Simulation summary

* strontium platinum gallium antimonide Sr₂Pt₄Ga₃Sb (P4̄m2): DFT-r2SCAN states at the Fermi level 0.36 per eV per atom
* La₃TaSeS₆ (P6₃): DFT-HSE06 computed least direct gap 2.38 eV
* BaCrSn2F8 (P-1): r2SCAN+U+rVV10 net moment 0.0 μB per atom
* C₁₆H₁₁ClO (P1), biaxially strained by +1% in the (001) plane: r2SCAN+D3(BJ) (remark: doubtful) mean electron mass 5.68 electron masses
* ZrTiBi intermetallic (I4/mmm): DFT-r2SCAN mean Bader charge (Zr) 1.11 e, mean Bader charge (Ti) 0.69 e, mean Bader charge (Bi) -1.79 e
* Lu2Sc2InN5 (R3m): PET-OMat-S (machine-learned potential) (remark: without LO-TO splitting) top optical phonon 601 cm⁻¹
* fluorite cerium(IV) oxide, Y atom occupying a Ce lattice site: DD-RSH-CAM (remark: further charges may be stable) transition level above valence band (+2/+1) 1.51 eV, transition level below conduction band (+2/+1) 3.44 eV, transition level above valence band (+1/-1) 1.63 eV, transition level below conduction band (+1/-1) 3.32 eV
* Ru₂Sn intermetallic (Pnma): r2SCANh net moment 0.0 μB per atom
* strontium vanadium oxide SrVO₃ (P4/mbm): r2SCAN+U mean Bader charge (Sr) 1.63 e, mean Bader charge (V) 2.20 e, mean Bader charge (O) -1.28 e
* RbAu(IO₃)₄ (C2): DFT-r2SCAN strongest infrared line 641 cm-1, strongest infrared line's intensity 1970 km/mol, total infrared intensity 9619 km/mol, highest polar longitudinal frequency 830 cm-1
* lithium yttrium uranium sulfide Li₂Y₂US₆ (C2/m): DFT-r2SCAN distance to the next valence band of its spin 0.02 eV
* nickel monosilicide, film with its surfaces parallel to the (001) planes, with a thickness of about 11 Å: DFT (LDA) work function 4.6 eV